DFT results

Compound; Symmetry; Method; Result
orthorhombic PtIn10S10; Pbam, orthorhombic; r2SCAN+rVV10; "mean Bader basin volume (Pt) 26.9 Å³; mean Bader basin volume (In) 20.1 Å³; mean Bader basin volume (S) 27.6 Å³"
orthorhombic La2Cu3Si5; Ibam, orthorhombic; r2SCAN; "mean Bader basin volume (La) 20.6 Å³; mean Bader basin volume (Cu) 14.6 Å³; mean Bader basin volume (Si) 17.6 Å³"
orthorhombic VO; Pmmn, orthorhombic; r2SCAN+U; "mean Bader basin volume (V) 9.3 Å³; mean Bader basin volume (O) 10.7 Å³"
LiEuAs; Pnma; r2SCAN; "mean Bader basin volume (Li) 3.7 Å³; mean Bader basin volume (Eu) 21.9 Å³; mean Bader basin volume (As) 40.1 Å³"
tetragonal ScAu2Al2; P4/nmm, tetragonal; r2SCAN; "mean Bader basin volume (Sc) 13.1 Å³; mean Bader basin volume (Au) 32.0 Å³; mean Bader basin volume (Al) 7.8 Å³"
MnNbF6; Fm-3m; r2SCAN+U; "mean Bader basin volume (Mn) 10.0 Å³; mean Bader basin volume (Nb) 10.4 Å³; mean Bader basin volume (F) 16.6 Å³"
monoclinic Sr8AgGa2; C2/m, monoclinic; r2SCAN; "mean Bader basin volume (Sr) 28.7 Å³; mean Bader basin volume (Ag) 69.7 Å³; mean Bader basin volume (Ga) 63.9 Å³"
tetragonal Fe5Ni4; I4/mmm, tetragonal; r2SCAN; "mean Bader basin volume (Fe) 11.0 Å³; mean Bader basin volume (Ni) 11.7 Å³"
monoclinic Ba2Pt2Au; C2/c, monoclinic; r2SCAN; "mean Bader basin volume (Ba) 25.1 Å³; mean Bader basin volume (Pt) 26.2 Å³; mean Bader basin volume (Au) 27.4 Å³"
monoclinic LiTlSnSe2; C2/m, monoclinic; r2SCAN+rVV10; "mean Bader basin volume (Li) 3.7 Å³; mean Bader basin volume (Tl) 30.8 Å³; mean Bader basin volume (Sn) 28.6 Å³; mean Bader basin volume (Se) 35.8 Å³"
tetragonal FeCo5Al4; P4/mmm, tetragonal; r2SCAN; "mean Bader basin volume (Fe) 10.6 Å³; mean Bader basin volume (Co) 16.6 Å³; mean Bader basin volume (Al) 5.1 Å³"
orthorhombic CaCoSi2; Cmcm, orthorhombic; r2SCAN; "mean Bader basin volume (Ca) 13.4 Å³; mean Bader basin volume (Co) 15.2 Å³; mean Bader basin volume (Si) 18.5 Å³"
La4Rh3Bi8; P-4m2; r2SCAN+rVV10; "mean Bader basin volume (La) 23.3 Å³; mean Bader basin volume (Rh) 21.0 Å³; mean Bader basin volume (Bi) 33.4 Å³"
MnFe2I8; C2/m; r2SCAN+U+rVV10; "mean Bader basin volume (Mn) 13.6 Å³; mean Bader basin volume (Fe) 14.0 Å³; mean Bader basin volume (I) 47.0 Å³"
trigonal Cs3LaBi2O6; P-3m1, trigonal; r2SCAN+rVV10; "mean Bader basin volume (Cs) 34.2 Å³; mean Bader basin volume (La) 18.5 Å³; mean Bader basin volume (Bi) 30.2 Å³; mean Bader basin volume (O) 16.7 Å³"
orthorhombic HfTaN3; Pnma, orthorhombic; r2SCAN; "mean Bader basin volume (Hf) 9.9 Å³; mean Bader basin volume (Ta) 9.5 Å³; mean Bader basin volume (N) 11.1 Å³"